Crystal  Space group  Case  Functional  Remark  Result
C12H13N7O3  P-1  -  r²SCAN+rVV10  -  energy spacing of the two uppermost valence bands 0.02 eV
SrLa5Mg6  Immm  -  DFT (r2SCAN)  -  first-neighbor distance r(La–Mg) 3.41 Å; first-neighbor distance r(Sr–Mg) 3.53 Å
bloedite-type Na2Fe(SO4)2·4H2O  -  -  r²SCAN+U  -  net spin moment 0.16 Bohr magnetons per atom
Zr3NiO  Cmcm  -  DFT (r2SCAN)  -  maximum phonon energy 52 meV
Ag3VSe2S2  Cmm2  -  r²SCAN + SOC  The undoped crystal's own electrons and holes change the coefficient by 10 μV/K or more up to 10¹⁸ per cm³ at 600 K and up to 10¹⁹ at 900 K, and the second set's often at heavier doping and lower temperature too. Those values hang on the gap, and on giving electrons and holes the same relaxation time. r2SCAN usually makes a gap too narrow. HSE06 gives these bands a gap of 1.57 eV  thermoelectric power of the undoped crystal at 600 K 567 μV K⁻¹; thermoelectric power of the undoped crystal at 900 K 418 μV K⁻¹
HfSnS3  Pnma  300 K  r²SCAN+rVV10  -  frequency at 50% cumulative lattice thermal conductivity 39 cm^-1; frequency at 90% cumulative lattice thermal conductivity 109 cm^-1
Ag3AsS4(010) [Pmn21]/PbTi3O7(001) [P21/m] heterointerface  -  -  r²SCAN+rVV10 with HSE06 band edges  -  valence band offset ΔEv (positive if lower in PbTi3O7) 0.706 eV; conduction band offset ΔEc (positive if lower in PbTi3O7) -0.992 eV
gamma-GeTe  Pnma  +3% biaxial strain in the (001) plane, other dimensions held  r²SCAN+rVV10  -  calculated Eg^dir 0.715 eV
Y3NS2  P-3m1  -  DFT (r2SCAN)  -  Drude plasma energy ħΩ_p 4.88 eV; rms electron group velocity at EF 6.92 ×10⁵ m/s; product of resistivity and mean free path 16.0 ×10⁻¹⁶ Ω m²; minimum plasma energy ħω_p 4.63 eV; maximum plasma frequency 5.35 eV; ρ × λ (best axis) 13.3 ×10⁻¹⁶ Ω m²
Na2InGaO4  P2/m  -  DFT (r2SCAN)  -  V/N 11.3 A^3/atom
GaAs  Cmcm  -  DFT (r2SCAN)  -  DOS near EF (about ±0.4 eV) 0.327 states/eV per atom
Ag3I2F  Cmcm  -  r²SCAN+rVV10  -  formation energy relative to the convex hull 37 meV/atom; cohesive energy 2.77 eV per atom; density ρ 6.44 g/cc; formation energy with SOC -0.543 eV per atom